Calculated properties

hexagonal Cs₂Ni₃S₄ (P6₃/mmc, No. 194), substitutional Cl impurity at the S site, site 4e at 0 0 0.15 / r²SCAN+rVV10 with HSE06 band edges (remark: further charges may be stable) / emission width at 300 K (electron capture at charge +1): 0.34 eV